SnAl₅Sr₂Ba₃ [P6̄m2] was studied in r²SCAN, where its CIELAB lightness equals 77, its redness (a*) equals -1, its CIELAB yellow-blue coordinate b* equals 1 and its chroma C* equals 2.
SnTiHf [P6₃/mmc] was studied in r²SCAN, where its CIELAB lightness equals 75, its redness (a*) equals -1, its CIELAB yellow-blue coordinate b* equals -1 and its chroma C* equals 2.
Within r2SCAN+rVV10, AgSrSb₂ [P4/nmm] is found to have a CIELAB lightness of 73, a redness (a*) of 13, a CIELAB yellow-blue coordinate b* of 32 and a chroma C* of 35.
Within r²SCAN, BaMg11 [I41/amd] is found to have a CIELAB lightness of 92, a redness (a*) of 0.00, a CIELAB yellow-blue coordinate b* of -1 and a chroma C* of 1.
BiPtMg₃ [P2₁/m] was studied in r²SCAN, where its CIELAB lightness equals 79, its redness (a*) equals -2, its CIELAB yellow-blue coordinate b* equals -2 and its chroma C* equals 3.
Within r²SCAN, ZnInGa [C2/m] is found to have a CIELAB lightness of 94, a redness (a*) of 0.00, a CIELAB yellow-blue coordinate b* of 0.00 and a chroma C* of 1.
InRh₃Hf₂ [P4/mmm] was studied in r²SCAN, where its CIELAB lightness equals 70, its redness (a*) equals 4, its CIELAB yellow-blue coordinate b* equals 1 and its chroma C* equals 4.
CuPt₄Sr₂P₃ [P4̄m2] was studied in r²SCAN, where its CIELAB lightness equals 74, its redness (a*) equals -1, its CIELAB yellow-blue coordinate b* equals 2 and its chroma C* equals 2.
Within r²SCAN, Cu₆La [P2₁/c] is found to have a CIELAB lightness of 81, a redness (a*) of 1, a CIELAB yellow-blue coordinate b* of 4 and a chroma C* of 4.
Rh₄NbMg₃ [Pmmm] was studied in r²SCAN, where its CIELAB lightness equals 79, its redness (a*) equals 2, its CIELAB yellow-blue coordinate b* equals 0.00 and its chroma C* equals 2.
Ir₂MnZr [P4/mmm] was studied in r²SCAN, where its CIELAB lightness equals 78, its redness (a*) equals 0.00, its CIELAB yellow-blue coordinate b* equals -3 and its chroma C* equals 3.
Within r²SCAN, Co₃ErB₂ [P6/mmm] is found to have a CIELAB lightness of 77, a redness (a*) of 2, a CIELAB yellow-blue coordinate b* of 5 and a chroma C* of 5.